crystal & functional & valence-band edge of BAs above that of SiO₂ [eV] & conduction-band edge of BAs above that of SiO₂ [eV] \\
\hline
BAs(110) [F-43m]/SiO₂(01-11) [P3₂21] heterointerface & r2SCAN+rVV10 with HSE06 band edges & 3.61 & -2.50 \\